Calculated properties

[r2SCAN+rVV10] BaYAgTeSe2 in #63: electron effective mass along a = 0.37 mₑ, effective electron mass in the c direction = 1.2 mₑ, conduction-band effective mass along b = 1.8 mₑ
[r2SCAN+rVV10] Ba3AlS4Cl in Pnma: effective electron mass in the c direction = 0.79 mₑ, electron effective mass along a = 0.93 mₑ, conduction-band effective mass along b = 0.97 mₑ
[r²SCAN] K2BaOsO5 in #71: conduction-band effective mass along b = 0.69 mₑ, electron effective mass along a = 1.8 mₑ, effective electron mass in the c direction = 3.4 mₑ
[r²SCAN] K2ScCrS4 in P2/m: conduction-band effective mass along b = 0.72 mₑ, electron eff. mass (20° off the (100) normal) = 1.3 mₑ, electron effective mass me* at 13° to [10−1] = 4.0 mₑ
[r2SCAN+U] Pb4CrSb3O13 in R3m: me* (∥ ab) = 0.32 mₑ, effective electron mass in the c direction = 0.30 mₑ
[r2SCAN+rVV10] C13H11Br2NO in P-1: electron effective mass along a = 1.9 mₑ, electron effective mass me* at 22° to [1−10] = 22 mₑ
[r²SCAN] BaAg8S5 in #11: electron effective mass along a direction 19° from the reciprocal axis c* = 0.33 mₑ, me* at 19° from a = 0.36 mₑ, conduction-band effective mass along b = 0.37 mₑ
[r2SCAN+U] double perovskite La2CoTiO6: conduction-band effective mass along b = 5.6 mₑ, electron effective mass along a direction 5° from the reciprocal axis c* = 19 mₑ, me* at 5° from a = 34 mₑ
[r2SCAN+U] CaBi2FeO6 in #146: me* (∥ ab) = 8.7 mₑ, effective electron mass in the c direction = 24 mₑ
[r²SCAN] Eu2Nb2O7 in #12: me* at 4° from a = 0.98 mₑ, electron effective mass along a direction 4° from the reciprocal axis c* = 3.5 mₑ, conduction-band effective mass along b = 14 mₑ
[r2SCAN+rVV10] C3H16N6O2S3 in #15: electron effective mass m* parallel to the reciprocal axis a* = 2.3 mₑ, conduction-band effective mass along b = 2.9 mₑ, effective electron mass in the c direction = 14 mₑ
[r²SCAN] KTaP2O6(P2O7) in P212121: conduction-band effective mass along b = 4.1 mₑ, electron effective mass along a = 13 mₑ